compound & space group & method & λ at the reflectance dip [nm] & reflectivity at the dip wavelength [%] \\
\hline
tetragonal Sr2MgPt3Ge4 & P-4m2, no. 115 & r2SCAN meta-GGA & 400 & 27 \\
tetragonal Ta2VRh & P4/mmm, no. 123 & r2SCAN meta-GGA & 400 & 48 \\
orthorhombic Sr4ZnSi3 & Pmm2, no. 25 & r2SCAN meta-GGA & 650 & 36 \\
rhombohedral CaLa2Al9 & R-3m, no. 166 & r2SCAN meta-GGA & 480 & 64 \\